Calculated properties

When tetragonal intermetallic Ti₅Nb₂Pt [I4/mmm] is calculated with r2SCAN meta-GGA, the magnetic moment per atom is 0.00 μB/atom.
When Mn2TaNbO8 [P2] is calculated with PBEsol+SOC, the magnetic moment per atom is 0.67 μB/atom.
We ran r2SCAN+rVV10 on SrIrIn4 [Pmma] and found that its magnetic moment per atom is 0.00 μB/atom.
We ran r2SCAN+U+rVV10 on monoclinic rubidium manganese indium chloride (RbMnInCl₄) [P2₁/m] and found that its magnetic moment per atom is 0.00 μB/atom.
We ran rev-vdW-DF2+SOC on tetragonal rubidium manganese phosphide (RbMnP) [P4/nmm] and found that its magnetic moment per atom is 0.00 μB/atom.
We ran r2SCAN meta-GGA on orthorhombic VS (vanadium monosulfide) [Pmmn] and found that its magnetic moment per atom is 0.00 μB/atom.
We ran r2SCAN meta-GGA on orthorhombic barium silver germanide (Ba₄AgGe₃) [Pmm2] and found that its magnetic moment per atom is 0.10 μB/atom.
We ran r2SCAN meta-GGA on rhombohedral intermetallic Ba₄Zn₃ [R3̄m] and found that its magnetic moment per atom is 0.02 μB/atom.
We ran r2SCAN+U on LiMn3(PO4)3 [C2/c] and found that its magnetic moment per atom is 0.68 μB/atom.
We ran r2SCAN meta-GGA on orthorhombic intermetallic Mg₆Ir [Cmcm] and found that its magnetic moment per atom is 0.00 μB/atom.
When hexagonal zirconium antimonide (ZrSb) [P6₃/mmc] is calculated with r2SCAN meta-GGA, the magnetic moment per atom is 0.00 μB/atom.
We ran r2SCAN meta-GGA on Ti4Nb2In [C2/m] and found that its magnetic moment per atom is 0.67 μB/atom.
We ran r2SCAN+rVV10 on triclinic C₁₀H₁₄Cl₂MnN₂O₂ [P1̄] and found that its magnetic moment per atom is 0.00 μB/atom.
We ran r2SCAN+rVV10 on triclinic Ag₃Ru(NH₃)₆(CN)₆·2H₂O [P1̄] and found that its magnetic moment per atom is 0.02 μB/atom.
We ran r2SCAN meta-GGA on monoclinic silver palladium zirconium fluoride (AgPdZr₂F₁₁) [C2/m] and found that its magnetic moment per atom is 0.00 μB/atom.
When orthorhombic Ag(OH)F [P2₁2₁2₁] is calculated with r2SCAN meta-GGA, the magnetic moment per atom is 0.00 μB/atom.